1. β-(AlₓGa₁₋ₓ)₂O₃ (x = 0.25)/β-AlInₓGa₁₋ₓO₃ (x = 0.25) heterostructure (substrate: β-Ga₂O₃(2̄01)): a dielectric-dependent hybrid + SOC CBM of β-AlIn₀.₂₅Ga₀.₇₅O₃ relative to β-Al₀.₅Ga₁.₅O₃ 0.313 eV, computed energy gap of β-Al₀.₅Ga₁.₅O₃ 5.409 eV, computed energy gap of β-AlIn₀.₂₅Ga₀.₇₅O₃ 5.746 eV
2. AlₓGa₁₋ₓP (x = 0.25)/GaAs₁₋ₓPₓ (x = 0.75) heterostructure (substrate: Al₀.₃₁₂₅Ga₀.₆₈₇₅P(001)): HSE06 + SOC CBM of GaAs₀.₂₅P₀.₇₅ relative to Al₀.₂₅Ga₀.₇₅P 0.132 eV, VBM of Al₀.₂₅Ga₀.₇₅P relative to GaAs₀.₂₅P₀.₇₅ -0.361 eV, computed energy gap of Al₀.₂₅Ga₀.₇₅P 2.235 eV, computed energy gap of GaAs₀.₂₅P₀.₇₅ 2.006 eV
3. InₓGa₁₋ₓP (x = 0.5)/Si₁₋ₓGeₓ (x = 0.875) heterostructure (substrate: GaAs(110)): HSE06 + SOC (remark: this method failed a lab check: barrier for electrons) CBM of Si₀.₁₂₅Ge₀.₈₇₅ relative to In₀.₅Ga₀.₅P -0.257 eV
4. In0.3125Al0.3125Ga0.375Sb/GaSb on GaSb(001): HSE06 + SOC CBM of GaSb relative to In₀.₃₁₂₅Al₀.₃₁₂₅Ga₀.₃₇₅Sb -0.188 eV, VBM of In₀.₃₁₂₅Al₀.₃₁₂₅Ga₀.₃₇₅Sb relative to GaSb -0.033 eV, computed energy gap of In₀.₃₁₂₅Al₀.₃₁₂₅Ga₀.₃₇₅Sb 0.809 eV, computed energy gap of GaSb 0.589 eV
5. Si₁₋ₓGeₓ (x = 0.875)/Si₁₋ₓGeₓ (x = 0.6875) heterostructure (substrate: Ge(001)): HSE06 + SOC CBM of Si₀.₃₁₂₅Ge₀.₆₈₇₅ relative to Si₀.₁₂₅Ge₀.₈₇₅ -0.168 eV, VBM of Si₀.₁₂₅Ge₀.₈₇₅ relative to Si₀.₃₁₂₅Ge₀.₆₈₇₅ 0.110 eV, computed energy gap of Si₀.₁₂₅Ge₀.₈₇₅ 0.811 eV, computed energy gap of Si₀.₃₁₂₅Ge₀.₆₈₇₅ 0.753 eV
6. AlAs₁₋ₓPₓ (x = 0.1875)/AlₓGa₁₋ₓAs (x = 0.3125) heterostructure (substrate: GaAs(001)): HSE06 + SOC CBM of Al₀.₃₁₂₅Ga₀.₆₈₇₅As relative to AlAs₀.₈₁₂₅P₀.₁₈₇₅ 0.232 eV, VBM of AlAs₀.₈₁₂₅P₀.₁₈₇₅ relative to Al₀.₃₁₂₅Ga₀.₆₈₇₅As -0.474 eV, computed energy gap of AlAs₀.₈₁₂₅P₀.₁₈₇₅ 1.959 eV, computed energy gap of Al₀.₃₁₂₅Ga₀.₆₈₇₅As 1.718 eV
7. Al₀.₉₃₇₅Ga₀.₀₆₂₅As₀.₉₃₇₅Sb₀.₀₆₂₅/AlₓGa₁₋ₓAs (x = 0.25) heterostructure (substrate: GaAs(110)): HSE06 + SOC CBM of Al₀.₂₅Ga₀.₇₅As relative to Al₀.₉₃₇₅Ga₀.₀₆₂₅As₀.₉₃₇₅Sb₀.₀₆₂₅ 0.089 eV, VBM of Al₀.₉₃₇₅Ga₀.₀₆₂₅As₀.₉₃₇₅Sb₀.₀₆₂₅ relative to Al₀.₂₅Ga₀.₇₅As -0.233 eV, computed energy gap of Al₀.₉₃₇₅Ga₀.₀₆₂₅As₀.₉₃₇₅Sb₀.₀₆₂₅ 1.769 eV, computed energy gap of Al₀.₂₅Ga₀.₇₅As 1.624 eV
8. In0.9375Al0.0625As0.1875P0.8125/InP on InP(001): HSE06 + SOC CBM of InP relative to In₀.₉₃₇₅Al₀.₀₆₂₅As₀.₁₈₇₅P₀.₈₁₂₅ 0.00417 eV, VBM of In₀.₉₃₇₅Al₀.₀₆₂₅As₀.₁₈₇₅P₀.₈₁₂₅ relative to InP 0.0740 eV, computed energy gap of In₀.₉₃₇₅Al₀.₀₆₂₅As₀.₁₈₇₅P₀.₈₁₂₅ 1.31 eV, computed energy gap of InP 1.38 eV
9. KNbO₃/BiGaₓIn₁₋ₓO₃ (x = 0.75) heterostructure (substrate: BiGa₀.₇₅In₀.₂₅O₃(001)): a dielectric-dependent hybrid + SOC (remark: this method failed a lab check: barrier for electrons) CBM of BiGa₀.₇₅In₀.₂₅O₃ relative to KNbO₃ 1.275 eV
10. InP/CdₓMg₁₋ₓSe (x = 0.125) heterostructure (substrate: InP(110)): HSE06 + SOC (remark: this method failed a lab check: barrier for electrons) CBM of Cd₀.₁₂₅Mg₀.₈₇₅Se relative to InP 0.605 eV
11. In₀.₂₅Ga₀.₇₅As₀.₃₁₂₅P₀.₆₈₇₅/In₀.₃₇₅Ga₀.₆₂₅As₀.₂₅P₀.₇₅ heterostructure (substrate: GaAs(001)): HSE06 + SOC CBM of In₀.₃₇₅Ga₀.₆₂₅As₀.₂₅P₀.₇₅ relative to In₀.₂₅Ga₀.₇₅As₀.₃₁₂₅P₀.₆₈₇₅ -0.0602 eV, VBM of In₀.₂₅Ga₀.₇₅As₀.₃₁₂₅P₀.₆₈₇₅ relative to In₀.₃₇₅Ga₀.₆₂₅As₀.₂₅P₀.₇₅ 0.0500 eV, computed energy gap of In₀.₂₅Ga₀.₇₅As₀.₃₁₂₅P₀.₆₈₇₅ 1.71 eV, computed energy gap of In₀.₃₇₅Ga₀.₆₂₅As₀.₂₅P₀.₇₅ 1.70 eV
12. Al₀.₈₁₂₅Ga₀.₁₈₇₅As₀.₆₈₇₅P₀.₃₁₂₅/GaAs heterostructure (substrate: GaAs(001)): HSE06 + SOC CBM of GaAs relative to Al₀.₈₁₂₅Ga₀.₁₈₇₅As₀.₆₈₇₅P₀.₃₁₂₅ -0.035 eV, VBM of Al₀.₈₁₂₅Ga₀.₁₈₇₅As₀.₆₈₇₅P₀.₃₁₂₅ relative to GaAs -0.579 eV, computed energy gap of Al₀.₈₁₂₅Ga₀.₁₈₇₅As₀.₆₈₇₅P₀.₃₁₂₅ 1.918 eV, computed energy gap of GaAs 1.304 eV
13. In0.5Ga0.5As/In0.375Ga0.625As on In0.375Ga0.625As(110): HSE06 + SOC CBM of In₀.₃₇₅Ga₀.₆₂₅As relative to In₀.₅Ga₀.₅As -0.0165 eV, VBM of In₀.₅Ga₀.₅As relative to In₀.₃₇₅Ga₀.₆₂₅As 0.0410 eV, computed energy gap of In₀.₅Ga₀.₅As 0.727 eV, computed energy gap of In₀.₃₇₅Ga₀.₆₂₅As 0.751 eV
14. BaₓSr₁₋ₓHfO₃ (x = 0.5)/PbSnO₃ heterostructure (substrate: PbHf₀.₇₅Sn₀.₂₅O₃(001)): a dielectric-dependent hybrid + SOC (remark: this method failed a lab check: barrier for electrons) CBM of PbSnO₃ relative to Ba₀.₅Sr₀.₅HfO₃ -2.116 eV
15. PbHfO3/PbHf0.25Ti0.75O3 on KTaO3(001): a dielectric-dependent hybrid + SOC (remark: this method failed a lab check: barrier for electrons) CBM of PbHf₀.₂₅Ti₀.₇₅O₃ relative to PbHfO₃ -0.409 eV
16. β-AlₓIn₁₋ₓGaO₃ (x = 0.5)/β-Al₀.₂₅In₀.₂₅Ga₁.₅O₃ heterostructure (substrate: β-Ga₂O₃(010)): a dielectric-dependent hybrid + SOC CBM of β-Al₀.₂₅In₀.₂₅Ga₁.₅O₃ relative to β-Al₀.₅In₀.₅GaO₃ 0.120 eV, computed energy gap of β-Al₀.₅In₀.₅GaO₃ 4.691 eV, computed energy gap of β-Al₀.₂₅In₀.₂₅Ga₁.₅O₃ 5.016 eV
17. In0.625Ga0.375As0.6875P0.3125/InP on InP(001): HSE06 + SOC CBM of InP relative to In₀.₆₂₅Ga₀.₃₇₅As₀.₆₈₇₅P₀.₃₁₂₅ 0.232 eV, VBM of In₀.₆₂₅Ga₀.₃₇₅As₀.₆₈₇₅P₀.₃₁₂₅ relative to InP 0.342 eV, computed energy gap of In₀.₆₂₅Ga₀.₃₇₅As₀.₆₈₇₅P₀.₃₁₂₅ 0.810 eV, computed energy gap of InP 1.384 eV
18. GaP/Al₀.₄₃₇₅Ga₀.₅₆₂₅As₀.₁₂₅P₀.₈₇₅ heterostructure (substrate: GaP(001)): HSE06 + SOC CBM of Al₀.₄₃₇₅Ga₀.₅₆₂₅As₀.₁₂₅P₀.₈₇₅ relative to GaP -0.269 eV, VBM of GaP relative to Al₀.₄₃₇₅Ga₀.₅₆₂₅As₀.₁₂₅P₀.₈₇₅ 0.143 eV, computed energy gap of GaP 2.22 eV, computed energy gap of Al₀.₄₃₇₅Ga₀.₅₆₂₅As₀.₁₂₅P₀.₈₇₅ 2.09 eV
19. LaₓBi₁₋ₓScO₃ (x = 0.5)/PbSnₓTi₁₋ₓO₃ (x = 0.25) heterostructure (substrate: PbSn₀.₂₅Ti₀.₇₅O₃(001)): a dielectric-dependent hybrid + SOC (remark: this method failed a lab check: barrier for electrons) CBM of PbSn₀.₂₅Ti₀.₇₅O₃ relative to La₀.₅Bi₀.₅ScO₃ -1.138 eV
20. Si₁₋ₓGeₓ (x = 0.59375)/Si heterostructure (substrate: Si₀.₅Ge₀.₅(001)): HSE06 + SOC CBM of Si relative to Si₀.₄₀₆₂₅Ge₀.₅₉₃₇₅ -0.524 eV, VBM of Si₀.₄₀₆₂₅Ge₀.₅₉₃₇₅ relative to Si 0.361 eV, computed energy gap of Si₀.₄₀₆₂₅Ge₀.₅₉₃₇₅ 0.955 eV, computed energy gap of Si 0.793 eV
21. AlP/In₀.₁₈₇₅Al₀.₃₇₅Ga₀.₄₃₇₅P heterostructure (substrate: AlP(001)): HSE06 + SOC CBM of In₀.₁₈₇₅Al₀.₃₇₅Ga₀.₄₃₇₅P relative to AlP 0.313 eV, VBM of AlP relative to In₀.₁₈₇₅Al₀.₃₇₅Ga₀.₄₃₇₅P -0.449 eV, computed energy gap of AlP 2.250 eV, computed energy gap of In₀.₁₈₇₅Al₀.₃₇₅Ga₀.₄₃₇₅P 2.114 eV
22. Si₁₋ₓGeₓ (x = 0.6875)/Si₁₋ₓGeₓ (x = 0.9375) heterostructure (substrate: Ge(001)): HSE06 + SOC CBM of Si₀.₀₆₂₅Ge₀.₉₃₇₅ relative to Si₀.₃₁₂₅Ge₀.₆₈₇₅ 0.155 eV, VBM of Si₀.₃₁₂₅Ge₀.₆₈₇₅ relative to Si₀.₀₆₂₅Ge₀.₉₃₇₅ -0.147 eV, computed energy gap of Si₀.₃₁₂₅Ge₀.₆₈₇₅ 0.753 eV, computed energy gap of Si₀.₀₆₂₅Ge₀.₉₃₇₅ 0.760 eV
23. Si0.5625Ge0.4375/Si0.9375Ge0.0625 on Si0.5625Ge0.4375(001): HSE06 + SOC CBM of Si₀.₉₃₇₅Ge₀.₀₆₂₅ relative to Si₀.₅₆₂₅Ge₀.₄₃₇₅ -0.334 eV, VBM of Si₀.₅₆₂₅Ge₀.₄₃₇₅ relative to Si₀.₉₃₇₅Ge₀.₀₆₂₅ 0.204 eV, computed energy gap of Si₀.₅₆₂₅Ge₀.₄₃₇₅ 0.981 eV, computed energy gap of Si₀.₉₃₇₅Ge₀.₀₆₂₅ 0.852 eV
24. BaTiO₃/KₓAg₁₋ₓNbO₃ (x = 0.5) heterostructure (substrate: SrTiO₃(001)): a dielectric-dependent hybrid + SOC (remark: this method failed a lab check: barrier for electrons) CBM of K₀.₅Ag₀.₅NbO₃ relative to BaTiO₃ -0.503 eV
25. β-Ga₂O₃/β-Al₀.₅In₀.₂₅Ga₁.₂₅O₃ heterostructure (substrate: β-Al₀.₅Ga₁.₅O₃(001)): a dielectric-dependent hybrid + SOC CBM of β-Al₀.₅In₀.₂₅Ga₁.₂₅O₃ relative to β-Ga₂O₃ 0.156 eV, computed energy gap of β-Ga₂O₃ 5.150 eV, computed energy gap of β-Al₀.₅In₀.₂₅Ga₁.₂₅O₃ 5.241 eV
26. Hg0.5625Cd0.4375S0.75Se0.25/CdS on InP(001): HSE06 + SOC CBM of CdS relative to Hg₀.₅₆₂₅Cd₀.₄₃₇₅S₀.₇₅Se₀.₂₅ 0.701 eV, VBM of Hg₀.₅₆₂₅Cd₀.₄₃₇₅S₀.₇₅Se₀.₂₅ relative to CdS 0.531 eV, computed energy gap of Hg₀.₅₆₂₅Cd₀.₄₃₇₅S₀.₇₅Se₀.₂₅ 0.860 eV, computed energy gap of CdS 2.09 eV
27. BaTiO₃/BiScO₃ heterostructure (substrate: BaTiO₃(001)): a dielectric-dependent hybrid + SOC (remark: this method failed a lab check: barrier for electrons) CBM of BiScO₃ relative to BaTiO₃ 1.022 eV
28. ZnTe/Cd0.5Mg0.5Se on GaSb(110): HSE06 + SOC CBM of Cd₀.₅Mg₀.₅Se relative to ZnTe -0.904 eV, VBM of ZnTe relative to Cd₀.₅Mg₀.₅Se 1.190 eV, computed energy gap of ZnTe 1.953 eV, computed energy gap of Cd₀.₅Mg₀.₅Se 2.240 eV
29. AlN/AlₓGa₁₋ₓN (x = 0.625) heterostructure (substrate: AlN(0001)): HSE06 + SOC CBM of Al₀.₆₂₅Ga₀.₃₇₅N relative to AlN -0.644 eV, computed energy gap of AlN 5.636 eV, computed energy gap of Al₀.₆₂₅Ga₀.₃₇₅N 4.692 eV
30. HgₓMg₁₋ₓTe (x = 0.5)/InSb heterostructure (substrate: InSb(110)): HSE06 + SOC (remark: this method failed a lab check: barrier for electrons) CBM of InSb relative to Hg₀.₅Mg₀.₅Te -0.355 eV
31. Cd0.875Mg0.125Te/CdTe on CdTe(001): HSE06 + SOC CBM of CdTe relative to Cd₀.₈₇₅Mg₀.₁₂₅Te -0.107 eV, VBM of Cd₀.₈₇₅Mg₀.₁₂₅Te relative to CdTe -0.077 eV, computed energy gap of Cd₀.₈₇₅Mg₀.₁₂₅Te 1.450 eV, computed energy gap of CdTe 1.266 eV
32. InₓAl₁₋ₓP (x = 0.6875)/In₀.₃₁₂₅Ga₀.₆₈₇₅As₀.₈₁₂₅P₀.₁₈₇₅ heterostructure (substrate: InP(001)): HSE06 + SOC CBM of In₀.₃₁₂₅Ga₀.₆₈₇₅As₀.₈₁₂₅P₀.₁₈₇₅ relative to In₀.₆₈₇₅Al₀.₃₁₂₅P -0.604 eV, VBM of In₀.₆₈₇₅Al₀.₃₁₂₅P relative to In₀.₃₁₂₅Ga₀.₆₈₇₅As₀.₈₁₂₅P₀.₁₈₇₅ -0.513 eV, computed energy gap of In₀.₆₈₇₅Al₀.₃₁₂₅P 1.835 eV, computed energy gap of In₀.₃₁₂₅Ga₀.₆₈₇₅As₀.₈₁₂₅P₀.₁₈₇₅ 0.717 eV